First-principles data

According to r2SCAN, Y4Th3O12 (P-1) has a net moment of 0.00 μB/formula unit.
At the r2SCAN level, hexagonal Ba₃MoTc₂O₉ (P6₃/mmc, #194) shows a net moment of 0.00 μB/formula unit.
At the PBEsol level, tetragonal CrCoNi₆ (I4/mmm, #139) (remark: another spin order may be lower) shows a net moment of 3.54 μB/formula unit.
At the LDA (VWN) level, Mn2FePtPd2 (P4mm) (remark: not the ground state) shows a net moment of 12.03 μB/formula unit.
At the PBE+U level, triclinic V₄Si₂O₁₁ (P1, #1) (remark: the magnetic order is undecided) shows a net moment of 0.00 μB/formula unit.
At the r2SCAN level, NaMgN (P4/nmm) shows a net moment of 0.00 μB/formula unit.
According to r2SCAN, orthorhombic Co₂Pt₇ (Fmmm, #69) has a net moment of 6.32 μB/formula unit.
According to BEEF-vdW, trigonal MnCo₂As₂ (P3̄m1, #164) (remark: another spin order may be lower) has a net moment of 3.55 μB/formula unit.
At the SCAN+rVV10 level, tetragonal NiGa₂Se₄ (P4̄2m, #111) (remark: another spin order may be lower) shows a net moment of 2.00 μB/formula unit.
According to r2SCAN, rhombohedral Pb₂TiSnO₆ (R3, #146) has a net moment of 0.00 μB/formula unit.
According to vdW-DF-cx, hexagonal niobium(IV) selenide (P6₃/mmc, #194) has a net moment of 0.00 μB/formula unit.
At the r2SCAN level, Y4IrIn (F-43m) shows a net moment of 0.25 μB/formula unit.
At the PBE level, tetragonal Ta₂NbCo₂ (P4/mbm, #127) shows a net moment of 0.01 μB/formula unit.
According to r2SCAN, 1T-chromium disulfide has a net moment of 2.13 μB/formula unit.
According to optB88-vdW, orthopyroxene manganese metagermanate (remark: in its own antiferromagnetic order) has a net moment of 0.00 μB/formula unit.
According to r2SCAN, Rh2Pd2HgGa3 (P4/mmm) has a net moment of 0.00 μB/formula unit.
At the r2SCANh level, L12 TaRh₃ shows a net moment of 0.00 μB/formula unit.
At the r2SCAN level, orthorhombic Y₃Cu₄Ge₄ (Immm, #71) shows a net moment of 0.00 μB/formula unit.
According to r2SCAN, YMn2Si2 (I4/mmm) (remark: other calculations of this phase find no net moment) has a net moment of 4.52 μB/formula unit.
At the r2SCAN level, tetragonal V₂Cu₈Sb₂H (P4/mmm, #123) shows a net moment of 0.00 μB/formula unit.
According to r2SCAN+rVV10, hexagonal CsZnAs (P6₃/mmc, #194) has a net moment of 0.00 μB/formula unit.
At the PBEsol level, tetragonal Pb₂FeSnO₆ (P4/mmm, #123) (remark: another spin order may be lower) shows a net moment of 3.45 μB/formula unit.
According to r2SCAN, monoclinic Cu₂Fe₂TeSe₃ (C2, #5) has a net moment of 0.00 μB/formula unit.
According to PBE+U, monoclinic YMn₂NbO₆ (P2₁/c, #14) has a net moment of 0.00 μB/formula unit.
According to PBEsol+SOC, NaCrTiS4 (Cm) (remark: other calculations of this phase find no net moment) has a net moment of 3.00 μB/formula unit.
According to r2SCAN, cubic Y₁₂Fe₆Ga (Im3̄, #204) has a net moment of 8.99 μB/formula unit.
According to r2SCAN+rVV10, orthorhombic Sc₅Bi₂ (Cmcm, #63) (remark: the magnetic order is undecided) has a net moment of 0.62 μB/formula unit.
According to r2SCAN+rVV10, AlSi2C2N (Cmc21) has a net moment of 0.00 μB/formula unit.
According to optB88-vdW+SOC, Fe2CoPd3 (P2/m) (remark: another spin order may be lower) has a net moment of 8.74 μB/formula unit.
At the PBE level, rhombohedral TiBiFe₂O₆ (R3, #146) shows a net moment of 0.13 μB/formula unit.
At the PBEsol level, tetragonal Ti₅Co₄Cu (P4/mmm, #123) shows a net moment of 2.18 μB/formula unit.
According to r2SCAN, monoclinic V₂Si₂O₇ (C2/m, #12) has a net moment of 0.00 μB/formula unit.